Computed values

Within MACE-MPA-0 (machine-learned potential), Sc2GaAl3 (Pmm2, No. 25) is found to have a softest optical mode frequency at q = 0 (negative if unstable) of 88.99 cm⁻¹. Within DFT-PBEsol, PdAuIn2 (P-3m1, No. 164) is found to have a softest optical mode frequency at q = 0 (negative if unstable) of 93.86 cm⁻¹, a basal-plane resistivity due to electron-phonon scattering at 300 K of 6.528 micro-ohm cm, a phonon-induced electrical resistivity in the c direction at 300 K of 15.46 micro-ohm cm, a λ of 0.471 and a mean free path of electrons at 300 K of 13.21 nm. Within DFT-PBEsol, MnCo4Fe4 (I4/mmm) (remark: doubtful) is found to have a softest optical mode frequency at q = 0 (negative if unstable) of 177.1 cm⁻¹. white tin (Sn) (uniaxially strained by +1.5% along [100], zero transverse strain) was studied in DFT-r2SCAN, where its softest optical mode frequency at q = 0 (negative if unstable) equals 46.73 cm⁻¹. ZrMnPt (P4/nmm, No. 129) was studied in PET-OMat-S (machine-learned potential) (remark: not the ground state), where its softest optical mode frequency at q = 0 (negative if unstable) equals 67.98 cm⁻¹. Within optB88-vdW, Hf2RuAu (Fm-3m, No. 225) is found to have a softest optical mode frequency at q = 0 (negative if unstable) of 63.80 cm⁻¹. InNbO4 (F-43m, No. 216) (fixed YNbO4 cell) was studied in r²SCAN+D3(BJ), where its softest optical mode frequency at q = 0 (negative if unstable) equals 138.8 cm⁻¹, its orientationally averaged electronic relative permittivity εr,∞ equals 2.336, its mean long-wavelength refractive index equals 1.528 and its birefringence (ne − no) equals 0.000. Within DFT-r2SCAN, Ti2Sn2Te3SSe4 (P1, No. 1) is found to have a softest optical mode frequency at q = 0 (negative if unstable) of 32.04 cm⁻¹. Within r²SCAN+D3(BJ), InGaP2 (Cmmm, No. 65) (at a pressure of 6 GPa) is found to have a softest optical mode frequency at q = 0 (negative if unstable) of -36.04 cm⁻¹, an orientationally averaged electronic relative permittivity εr,∞ of 8.637 and a mean long-wavelength refractive index of 2.939. Within DFT-r2SCAN, Ca2La2Ag2SeS5 (Cm, No. 8) is found to have a softest optical mode frequency at q = 0 (negative if unstable) of 26.85 cm⁻¹. Within BLYP, RbCdCl2Br (P4/mmm, No. 123) is found to have a softest optical mode frequency at q = 0 (negative if unstable) of -33.18 cm⁻¹. IrCoCuAl (F-43m, No. 216) was studied in SOGGA11, where its softest optical mode frequency at q = 0 (negative if unstable) equals 151.2 cm⁻¹. Within DFT-PBEsol, brownmillerite-type Sr2In2O5 (+1.6% uniaxial strain parallel to [100]) is found to have a softest optical mode frequency at q = 0 (negative if unstable) of 44.08 cm⁻¹. Within DFT-r2SCAN, MnRh2Al3 (P4/mmm, No. 123) (biaxially strained by +1.5% in the (001) plane, cell otherwise fixed) is found to have a softest optical mode frequency at q = 0 (negative if unstable) of 112.0 cm⁻¹. Mo3Rh2Co (P-6m2, No. 187) was studied in DFT-PBEsol, where its softest optical mode frequency at q = 0 (negative if unstable) equals 74.55 cm⁻¹. In2AlAs2Sb (I-4m2, No. 119) (at a pressure of 1.5 GPa) was studied in DFT-PBEsol, where its softest optical mode frequency at q = 0 (negative if unstable) equals 34.86 cm⁻¹, its direction-averaged lattice contribution to the thermal conductivity at 300 K equals 7.900 W/m-K, its κL perpendicular to c at 300 K equals 9.316 W/m-K and its average lattice thermal conductivity of the isotopically pure crystal at 300 K equals 7.917 W/m-K. Within DFT-PBEsol, CaPbSeO6 (P312) is found to have a softest optical mode frequency at q = 0 (negative if unstable) of 73.55 cm⁻¹, an orientationally averaged electronic relative permittivity εr,∞ of 4.347, a mean long-wavelength refractive index of 2.085 and a birefringence (ne − no) of -0.340. SeS (P1, No. 1) was studied in PET-MAD-S 1.6+D3(BJ) (machine-learned potential) (remark: doubtful: it relaxed to a cell whose proportions differ from the given one's by over 8%), where its softest optical mode frequency at q = 0 (negative if unstable) equals 56.76 cm⁻¹. Cs2MgGeCl6 (Fm-3m, No. 225) (fixed Cs2CdGeCl6 cell) was studied in DFT-PBEsol, where its softest optical mode frequency at q = 0 (negative if unstable) equals 44.93 cm⁻¹. Mg2Sc2Zr (I4/mmm) was studied in SevenNet-l3i5 (machine-learned potential) (remark: doubtful: it relaxed to a cell whose proportions differ from the given one's by over 8%), where its softest optical mode frequency at q = 0 (negative if unstable) equals 84.29 cm⁻¹. Within DFT-PBEsol, SnSi3O8 (P2/m) is found to have a softest optical mode frequency at q = 0 (negative if unstable) of 171.6 cm⁻¹, a direction-averaged lattice contribution to the thermal conductivity at 300 K of 29.03 W/m-K and an average lattice thermal conductivity of the isotopically pure crystal at 300 K of 29.86 W/m-K. SiH3Br (Cmc21) was studied in rVV10, where its softest optical mode frequency at q = 0 (negative if unstable) equals 44.96 cm⁻¹. Within DFT-PBEsol, Mo6IrAl (P4/mmm, No. 123) is found to have a softest optical mode frequency at q = 0 (negative if unstable) of 99.89 cm⁻¹. Within DFT-PBEsol, Ca2La4Sn2AsN (I4/mmm, No. 139) is found to have a softest optical mode frequency at q = 0 (negative if unstable) of -31.28 cm⁻¹. Within HSE06+D3, CaMgSbCl (R-3m, No. 166) (fixed CaMgAsCl cell) is found to have a softest optical mode frequency at q = 0 (negative if unstable) of 68.32 cm⁻¹. Ga2Al2PBi3 (P3m1) was studied in DFT-PBEsol, where its softest optical mode frequency at q = 0 (negative if unstable) equals 23.31 cm⁻¹. CdMn2Rh3 (P4/mmm, No. 123) was studied in PET-OMat-S (machine-learned potential), where its softest optical mode frequency at q = 0 (negative if unstable) equals 92.39 cm⁻¹. SrAg5Cd (I-4m2) was studied in DFT-PBEsol, where its softest optical mode frequency at q = 0 (negative if unstable) equals 64.49 cm⁻¹, its basal-plane resistivity due to electron-phonon scattering at 300 K equals 9.615 micro-ohm cm, its phonon-induced electrical resistivity in the c direction at 300 K equals 13.08 micro-ohm cm, its λ equals 0.282 and its mean free path of electrons at 300 K equals 15.64 nm. Within MACE-MPA-0 (machine-learned potential), Sc2Te (P63mc) is found to have a softest optical mode frequency at q = 0 (negative if unstable) of 48.35 cm⁻¹. Ba2GeO4 (Ama2, No. 40) was studied in rigid-ion Morse (force field), where its softest optical mode frequency at q = 0 (negative if unstable) equals 19.53 cm⁻¹. SrCuPF (P4/nmm) (on the lattice of SrCuAsF) was studied in DFT-PBEsol, where its softest optical mode frequency at q = 0 (negative if unstable) equals 73.95 cm⁻¹. CaBi2O4 (R-3m, No. 166) was studied in rVV10, where its softest optical mode frequency at q = 0 (negative if unstable) equals 40.86 cm⁻¹.